Simulation summary

* Fm-3m Au(100)/Pm-3m TiRe(100), lattice match 3: r²SCAN+rVV10 work of separation 3.79 J/m², shortest distance across 2.64 Å, contact potential 0.422 eV
* Be2Ge2P3As in C2: HSE12s calculated band gap 1.49 eV
* Na3Y2ScSe6 in No. 12: r²SCAN+rVV10 mean electron effective mass 0.62 m_e
* Ra2NpAmO6 in No. 225: DFT-r2SCAN energy above hull 6 meV/atom, cohesive energy 5.86 eV/atom, density 9.69 g/cm³, formation energy with spin-orbit coupling -3.210 eV/atom
* BaSr2TeSe2 in No. 9: DFT-PBEsol volume 33.7 Å³/atom
* TlCdSnCl5 in C2/c: r²SCAN+rVV10 band centre from the valence band top (filled shells, Sn 5s) -4.54 eV, electrons per atom (filled shells, Sn 5p) 1.3, electrons per atom (filled shells, Cl 3p) 5.5, band centre from the valence band top (filled shells, Cl 3p) -2.73 eV
* Li4MnIrO6 in No. 5: r²SCAN+U formation energy -1.89 eV/atom
* MgZnCdGe3As6 in No. 1: DFT-r2SCAN volume 24.2 Å³/atom
* YbGa2Se4 in No. 66: r²SCAN+rVV10 plasma frequency 0.57 eV, rms Fermi velocity 1.61 ×10⁵ m/s, resistivity times mean free path 505 ×10⁻¹⁶ Ω m², lowest plasma frequency 0.49 eV, highest plasma frequency 0.64 eV, resistivity times mean free path along best axis 420 ×10⁻¹⁶ Ω m²
* P63/mmc Os(10-11)/Pmc21 AlInN2(010) [wurtzite (10-10)]: r²SCAN+rVV10 shortest distance across 2.21 Å, interface dipole 1.30 eV
* Sn2TeSe in R3m, (10-11) surface, ending in half a plane of Se over Te: r²SCAN+rVV10 work function 5.02 eV
* AuIrSe2 in No. 166, negative charge carriers (e⁻): r²SCAN + spin-orbit coupling (remark: The undoped crystal's own electrons and holes change the coefficient by 10 μV/K or more up to 10¹⁹ per cm³ at 900 K, and the second set's often at heavier doping and lower temperature too. Those values hang on the gap, and on giving electrons and holes the same relaxation time. r2SCAN usually makes a gap too narrow. HSE06 gives these bands a gap of 1.40 eV) highest power factor over relaxation time (300 K) 16 ×10¹⁰ W/(m K² s), highest power factor over relaxation time (600 K) 44 ×10¹⁰ W/(m K² s), highest power factor over relaxation time (900 K) 84 ×10¹⁰ W/(m K² s)
* HgGaTeSeBr in No. 8: r²SCAN+rVV10 calculated band gap 1.57 eV
* AuPuBr6 in No. 12: r²SCAN+rVV10 shifted to the HSE06 gap calculated onset above band gap 0.18 eV, direct absorption at 589 nm 3.3 per μm, efficiency of an ideal solar cell 0.5 μm thick by direct absorption 25.8 %
* BaWO4 in P21/c: DFT-r2SCAN mean Bader charge (Ba) 1.66 e, mean Bader charge (W) 3.06 e, mean Bader charge (O) -1.18 e
* BaGeTeO6 in No. 188: DFT-r2SCAN largest longitudinal e 0.09 C/m², largest longitudinal d 0.8 pC/N, largest shear d 1.5 pC/N, size of hydrostatic d 0.0 pC/N, largest longitudinal g 8.9 mV m/N, largest thickness coupling k2 0.0 %
* ZrIr2Pd in No. 123: DFT-r2SCAN field gradient Vzz (Zr) -2.62 ×10²¹ V/m², field gradient's asymmetry (Zr) 0.00, quadrupole coupling size (Zr) 11.2 MHz, highest NQR line (Zr) 3.35 MHz, field gradient Vzz (Pd) -2.53 ×10²¹ V/m², field gradient's asymmetry (Pd) 0.00
* Sr2NbN3 in C2/c, electrons: r²SCAN + spin-orbit coupling Seebeck coefficient at 900 K (doping 1e+18 per cm³) -793 μV/K, Seebeck coefficient at 900 K (doping 1e+19 per cm³) -595 μV/K, Seebeck coefficient at 900 K (doping 1e+20 per cm³) -396 μV/K, Seebeck coefficient at 900 K (doping 1e+21 per cm³) -198 μV/K
* BaSrCaMgSi2O8 in No. 156, negative charge carriers (e⁻): r²SCAN + spin-orbit coupling Seebeck coefficient at 900 K (doping 1e+18 per cm³) -541 μV/K, Seebeck coefficient at 900 K (doping 1e+19 per cm³) -345 μV/K, Seebeck coefficient at 900 K (doping 1e+20 per cm³) -169 μV/K, Seebeck coefficient at 900 K (doping 1e+21 per cm³) -99 μV/K
* La2Rh6Sb in No. 12: DFT-r2SCAN states at the Fermi level per eV per atom of its element (La 5d) 0.25, states at the Fermi level per eV per atom of its element (La 4f) 0.055, states at the Fermi level per eV per atom of its element (Rh 4d) 1.12, states at the Fermi level per eV per atom of its element (Sb 5s) 0.032, states at the Fermi level per eV per atom of its element (Sb 5p) 0.19
* LaNbO3(TeO3) in No. 2: DFT-r2SCAN energy above hull 0.0 meV/atom, cohesive energy 5.95 eV/atom, density 5.78 g/cm³, formation energy with spin-orbit coupling -2.646 eV/atom
* Gd3CoAl3Ge2 in No. 189: DFT-r2SCAN states at the Fermi level 0.23 per eV per atom
* SrZnAl in Pnma: DFT-r2SCAN unscreened plasma energy of free electrons 3.52 eV, least unscreened plasma energy over polarisations 2.74 eV, lowest plasmon 11.48 eV, plasmonic quality −ε1/ε2 at 633 nm 0.05, sunlight absorbed by an opaque piece 42 %, daylight through a 10 nm film 21 %
* MgPd6As2 in No. 12: DFT-r2SCAN quadrupole coupling size (As) 41.4 MHz, highest NQR line (As) 23.3 MHz